{"formula": "SSnTe", "sg": "P6₃mc, #186", "case": "+2% uniaxial strain along [1-100], other dimensions held", "xc": "r2SCAN+rVV10", "electronic density of states near the Fermi level (within about 0.2 eV) [states/eV per atom]": 0.170}
{"formula": "PbTe₅Zn₄", "sg": "I4/mmm, #139", "xc": "DFT (LDA)", "electronic density of states near the Fermi level (within about 0.2 eV) [states/eV per atom]": 0.432}
{"formula": "La2BiO2", "sg": "I4/mmm", "case": "+1.6% biaxial strain in the (001) plane", "xc": "DFT-r2SCAN", "electronic density of states near the Fermi level (within about 0.2 eV) [states/eV per atom]": 0.161, "strain energy [meV atom⁻¹]": 5.189, "direction-averaged in-plane stress σ_ip (positive for tension) [GPa]": 2.123}
{"formula": "Bi₃S₄", "sg": "R-3m, #166", "case": "+0.8% biaxial strain in the (0001) plane", "xc": "HSE06+D3(BJ)", "electronic density of states near the Fermi level (within about 0.2 eV) [states/eV per atom]": 0.298, "strain energy [meV atom⁻¹]": 1.131, "direction-averaged in-plane stress σ_ip (positive for tension) [GPa]": 0.817}
{"formula": "La₄NiPt₃Sn₂", "sg": "Cm, #8", "case": "+1% biaxial strain in the (010) plane", "xc": "DFT-PBEsol", "electronic density of states near the Fermi level (within about 0.2 eV) [states/eV per atom]": 0.670, "strain energy [meV atom⁻¹]": 1.503, "direction-averaged in-plane stress σ_ip (positive for tension) [GPa]": 1.027}
{"formula": "RhZr₈", "sg": "I4/mmm, #139", "case": "on the lattice of Nb8Rh", "xc": "DFT-HSE06", "electronic density of states near the Fermi level (within about 0.2 eV) [states/eV per atom]": 0.959}
{"formula": "AlEuMgZn", "sg": "F-43m, #216", "case": "at 1.5 GPa", "xc": "DFT-PBEsol", "electronic density of states near the Fermi level (within about 0.2 eV) [states/eV per atom]": 0.801, "avg. Fermi velocity v_F [10⁵ m/s]": 3.378, "spin polarization around the Fermi energy [%]": 54.53, "highest spin magnetic moment among all atomic sites [Bohr magnetons]": 6.477}
{"formula": "MgVGe", "sg": "P4/nmm", "case": "(100) surface, 3.8 Å film", "xc": "DFT-HSE06", "electronic density of states near the Fermi level (within about 0.2 eV) [states/eV per atom]": 0.647}
{"formula": "O₆Pb₂RuTa", "sg": "P4/mmm, #123", "case": "-1% biaxial strain in the (110) plane", "xc": "AM05", "electronic density of states near the Fermi level (within about 0.2 eV) [states/eV per atom]": 0.379, "spin polarization around the Fermi energy [%]": -19.59, "highest spin magnetic moment among all atomic sites [Bohr magnetons]": 0.495}
{"formula": "AgAl₂Au₂Sr", "case": "(11-20) slab, about 9 Å thick, with Cd for the outermost Ag", "xc": "DFT-r2SCAN", "remark": "doubtful", "electronic density of states near the Fermi level (within about 0.2 eV) [states/eV per atom]": 0.431}
{"formula": "Au2SnSb2", "sg": "R-3m", "case": "+3% biaxial strain in the (0001) plane", "xc": "WC", "electronic density of states near the Fermi level (within about 0.2 eV) [states/eV per atom]": 0.502}
{"formula": "Ag₅Cu₃", "sg": "P4/mmm, #123", "case": "-0.75% uniaxial strain along [110]", "xc": "r2SCAN+D4", "electronic density of states near the Fermi level (within about 0.2 eV) [states/eV per atom]": 0.260, "strain energy [meV atom⁻¹]": 0.070, "uniaxial normal stress (compression negative) [GPa]": -0.390}